Calculations on Hf$_{3}$SiC in Cmcm, no. 63 with DFT (r2SCAN) yield a shear modulus G of 106 GPa, a tensile modulus of 265 GPa, a Poisson's ratio of 0.24, a theoretical density of 11.7 g/cc, a bulk modulus B of 171 GPa and a universal elastic anisotropy (A$_{U}$) of 0.56.
Calculations on MnCN$_{2}$ in P-6m2, no. 187 with optPBE-vdW yield a maximum atom-resolved spin moment of 4.348 Bohr magnetons.
Calculations on ZrPdAuGa in F-43m, no. 216 with DFT (r2SCAN) yield a spectral position of the reflectivity minimum of 400 nm and a minimum reflectance of the dip of 39 %.
Calculations on n-type conduction in InSiSe$_{3}$ in P-31m, no. 162 with HSE06 + SOC yield a Seebeck coefficient at room temperature and a carrier concentration of 1e+18 cm⁻³ of -255 μV/K, a Seebeck coefficient at room temperature and a carrier concentration of 1e+19 cm⁻³ of -95 μV/K and a Seebeck coefficient at room temperature and a carrier concentration of 1e+20 cm⁻³ of -49 μV/K.
With r2SCAN+rVV10 with HSE06 band edges, we obtain for 1L PdSe$_{2}$/CoSi$_{2}$(111) (remark: the sheet didn't stay whole; this method failed a lab check: a barrier's change between two contacts, against spectra) an n-type barrier height of 0.973 eV and a p-type barrier height of 1.272 eV.
Calculations on Hf$_{2}$ZrWN$_{4}$ in P3m1, no. 156 with MACE-MPA-0 (machine-learned potential) yield a lowest optical phonon frequency at Γ (imaginary shown as negative) of 70.05 cm^-1.
Calculations on amorphous SiO$_{2}$/largely crystalline HfO$_{2}$ with a mixed oxide layer of 75% Al and 25% Ba with DFT (r2SCAN) (remark: a learned potential made the glass) yield a threshold voltage shift of -0.430 V, a Δt (thickness added to the stack) of 2.224 angstrom and a formation energy per cation from the crystalline oxide of -0.260 eV.
Calculations on BaIn$_{3}$Bi$_{4}$ in C2/m, no. 12 with r2SCAN+rVV10 yield a density of electronic states at ε$_{F}$ of 0.41 per eV per atom.
Calculations on RbAg$_{3}$I$_{6}$ in Cmmm, no. 65 (at 6 gigapascals) with DFT (r2SCAN) (remark: doubtful) yield a cell parameter along the b axis of 15.60 angstrom.
With r2SCAN+rVV10, we obtain for BaAg$_{2}$Sb$_{2}$ in P4/nmm, no. 129 a principal component of the electric field gradient at the barium site of 2.71 ×10²¹ V/m², an EFG asymmetry parameter η at the Ba site of 0.00, a magnitude of C$_{Q}$(Ba) of 15.5 MHz and a position of the highest-frequency peak in the barium NQR spectrum of 7.73 MHz.
With DFT (r2SCAN), we obtain for ScHf$_{2}$Ti$_{3}$ in P-62m, no. 189 a magnitude of C$_{Q}$(Hf) of 514 MHz, a position of the highest-frequency peak in the hafnium NQR spectrum of 110 MHz, a principal component of the electric field gradient at the titanium site of 2.50 ×10²¹ V/m², an EFG asymmetry parameter η at the Ti site of 0.13, a magnitude of C$_{Q}$(Ti) of 15.0 MHz and a position of the highest-frequency peak in the titanium NQR spectrum of 3.20 MHz.
With DFT (r2SCAN), we obtain for Ag$_{8}$GaAl$_{7}$S$_{16}$ in I-4, no. 82 a theoretical density of 3.99 g/cc, a decomposition energy (negative if stable) of 0 meV atom⁻¹ and an atomization energy per atom of 3.94 eV atom⁻¹.
Calculations on a H interstitial in Cu$_{2}$GaBS$_{4}$ in I-4, no. 82 with r2SCAN with HSE06 band edges yield a zero-phonon line energy E$_{ZPL}$ for capture of an electron by the defect with charge +1 of 1.68 eV and a Franck–Condon relaxation energy on electron trapping by the +1 charge state of 1.46 eV.
Calculations on Tl5Hg2I4Br5 in I4/mcm with r2SCAN+rVV10 yield an rms displacement of Tl along c at 298 K of 0.200 angstrom, an rms displacement of Tl perpendicular to c at 298 K of 0.192 angstrom, an rms displacement of Hg along c at 298 K of 0.169 angstrom, an rms displacement of Hg perpendicular to c at 298 K of 0.208 angstrom, an rms displacement of I along c at 298 K of 0.184 angstrom and an rms displacement of I perpendicular to c at 298 K of 0.176 angstrom.
Calculations on Mg$_{3}$Ag$_{3}$Zn$_{2}$ in Immm, no. 71 with DFT (r2SCAN) yield a real part of the relative permittivity at 633 nm of -21 and an imaginary dielectric function ε$_{2}$(633 nm) of 20.
With r2SCAN0, we obtain for Cs15NaCa16I16Br32 in Fmm2 a magnetic moment of 0.00 Bohr magnetons per atom.